Simulation summary

PET-OMat-S+D3(BJ) (machine-learned potential) run on monoclinic zinc germanium dinitride (space group P21/c, no. 14) finished: cell volume = 193.6 Å³, number of formula units Z = 4
PET-OMat-S (machine-learned potential) run on hexagonal BaPd2 (space group P6/mmm, no. 191) finished: cell volume V (Z = 1) = 80.91 Å³
HSE12s run on orthorhombic Al5Co2Cu2Ru (space group Amm2, no. 38) (remark: doubtful) finished: volume of the conventional unit cell = 259.8 Å³, number of atoms in the cell = 20
DFT-PBEsol run on monoclinic BaS2Sn (space group Pm, no. 6) finished: cell volume = 108.4 Å³, number of formula units Z = 1, volume per atom = 27.11 Å³